Calculated properties

r2SCAN+rVV10 predicts that a-Se-Te-Ge (30 at.% Te and 23 at.% Ge, balance Se) (remark: a learned potential made the glass) has a S_vib at T = 300 K of 5.23 k_B per atom and a ZPE of 24.9 meV/atom.

DFT-r2SCAN gives Ag₂CuO₂ (silver copper oxide) (space group Immm) an energy above the ground-state hull of 54 meV/atom, a cohesive energy of 3.42 eV per atom, an electronic DOS g(E_F) of 0.14 per eV per atom, an unrenormalized Sommerfeld coefficient γ_0 of 1.70 mJ/(mol K²) and a ρ_calc of 8.02 g/cm^3.

DFT-r2SCAN predicts that Sc₈As₃PSe₄ (space group R-3m) has an energy above the ground-state hull of 9 meV/atom, a cohesive energy of 5.18 eV per atom, an electronic DOS g(E_F) of 0.42 per eV per atom, an unrenormalized Sommerfeld coefficient γ_0 of 15.8 mJ/(mol K²) and a ρ_calc of 4.76 g/cm^3.

r2SCAN, harmonic, at constant volume predicts that SrGaTaO5 (space group C2/c) has a lattice specific heat at 298 K in the harmonic approximation (r2SCAN) of 153.6 J/(mol K).